Calculated properties

## tetragonal ScHf4N4 (space group I4/m, No. 87)
r2SCAN meta-GGA results
states at the Fermi level per eV per atom of its element (Sc 3d): 0.62
states at the Fermi level per eV per atom of its element (Hf 5d): 0.42
states at the Fermi level per eV per atom of its element (N 2p): 0.094

## rhombohedral Mg12Pd6Ga (space group R-3, No. 148)
r2SCAN meta-GGA results
states at the Fermi level per eV per atom of its element (Pd 4d): 0.15
states at the Fermi level per eV per atom of its element (Ga 4s): 0.095
states at the Fermi level per eV per atom of its element (Ga 4p): 0.58

## ScRhBi (space group F-43m)
r2SCAN meta-GGA results
states at the Fermi level per eV per atom of its element (Sc 3d): 0.95
states at the Fermi level per eV per atom of its element (Rh 4d): 0.72
states at the Fermi level per eV per atom of its element (Bi 6s): 0.019
states at the Fermi level per eV per atom of its element (Bi 6p): 0.71

## TaMnP (space group Pnma)
r2SCAN meta-GGA results
states at the Fermi level per eV per atom of its element (Ta 5d): 0.58
states at the Fermi level per eV per atom of its element (Mn 3d): 0.70
states at the Fermi level per eV per atom of its element (P 3p): 0.080

## tetragonal BaIr2Si2 (space group I4/mmm, No. 139)
r2SCAN meta-GGA results
states at the Fermi level per eV per atom of its element (Ba 5d): 0.18
states at the Fermi level per eV per atom of its element (Ir 5d): 0.16
states at the Fermi level per eV per atom of its element (Si 3p): 0.17

## hexagonal Hf6FeTe2 (space group P-62m, No. 189)
r2SCAN meta-GGA results
states at the Fermi level per eV per atom of its element (Hf 5d): 0.56
states at the Fermi level per eV per atom of its element (Fe 3d): 0.70
states at the Fermi level per eV per atom of its element (Te 5s): 0.009
states at the Fermi level per eV per atom of its element (Te 5p): 0.038

## cubic HfTaMnFe (space group F-43m, No. 216)
r2SCAN meta-GGA results
states at the Fermi level per eV per atom of its element (Hf 5d): 0.14
states at the Fermi level per eV per atom of its element (Ta 5d): 0.13
states at the Fermi level per eV per atom of its element (Mn 3d): 0.21
states at the Fermi level per eV per atom of its element (Fe 3d): 0.14

## orthorhombic Y6Si2Bi (space group Immm, No. 71)
r2SCAN meta-GGA results
states at the Fermi level per eV per atom of its element (Y 4d): 0.72
states at the Fermi level per eV per atom of its element (Si 3p): 0.11
states at the Fermi level per eV per atom of its element (Bi 6s): 0.009
states at the Fermi level per eV per atom of its element (Bi 6p): 0.076